Simulation summary

According to LDA (VWN), GeLiLuPd in F-43m has an orientationally averaged effective hole mass (harmonic average) of 0.216 mₑ.
According to PBEsol, Al₄BNP₄ in R3m has an orientationally averaged effective hole mass (harmonic average) of 0.391 mₑ.